Crystal & Symmetry & Theory & Result \\
\hline
tetragonal LiPd5Tl2 & I4/mmm & DFT-r2SCAN & imaginary dielectric function ε2 (interband only) at 0.5 eV 34; imaginary dielectric function ε2 (interband only) at 0.75 eV 33; imaginary dielectric function ε2 (interband only) at 1 eV 45; imaginary dielectric function ε2 (interband only) at 1.25 eV 43; imaginary dielectric function ε2 (interband only) at 1.5 eV 38; imaginary dielectric function ε2 (interband only) at 2 eV 18 \\
monoclinic La4PtAsS2 & P2/m & r2SCAN+rVV10 & imaginary dielectric function ε2 (interband only) at 0.5 eV 36; imaginary dielectric function ε2 (interband only) at 0.75 eV 23; imaginary dielectric function ε2 (interband only) at 1 eV 13; imaginary dielectric function ε2 (interband only) at 1.25 eV 8.9; imaginary dielectric function ε2 (interband only) at 1.5 eV 7.9; imaginary dielectric function ε2 (interband only) at 2 eV 3.5 \\
TiRuIrIn & F-43m & DFT-r2SCAN & imaginary dielectric function ε2 (interband only) at 0.5 eV 15; imaginary dielectric function ε2 (interband only) at 0.75 eV 13; imaginary dielectric function ε2 (interband only) at 1 eV 13; imaginary dielectric function ε2 (interband only) at 1.25 eV 24; imaginary dielectric function ε2 (interband only) at 1.5 eV 30; imaginary dielectric function ε2 (interband only) at 2 eV 30 \\
tetragonal Y2SnSi2 & P4/mbm & DFT-r2SCAN & imaginary dielectric function ε2 (interband only) at 0.5 eV 64; imaginary dielectric function ε2 (interband only) at 0.75 eV 43; imaginary dielectric function ε2 (interband only) at 1 eV 37; imaginary dielectric function ε2 (interband only) at 1.25 eV 40; imaginary dielectric function ε2 (interband only) at 1.5 eV 32; imaginary dielectric function ε2 (interband only) at 2 eV 25 \\
tetragonal Mo5CrGa2 & P-4m2 & DFT-r2SCAN & imaginary dielectric function ε2 (interband only) at 3 eV 24; imaginary dielectric function ε2 (interband only) at 5 eV 11 \\
hexagonal NaPd6Si4 & P-6m2 & DFT-r2SCAN & imaginary dielectric function ε2 (interband only) at 3 eV 13; imaginary dielectric function ε2 (interband only) at 5 eV 5.9 \\
rhombohedral Rh4Zn3Sn & R-3m & DFT-r2SCAN & imaginary dielectric function ε2 (interband only) at 3 eV 10; imaginary dielectric function ε2 (interband only) at 5 eV 4.5 \\
monoclinic Sc3Pd2Zn4 & C2/m & DFT-r2SCAN & imaginary dielectric function ε2 (interband only) at 3 eV 9.8; imaginary dielectric function ε2 (interband only) at 5 eV 9.1 \\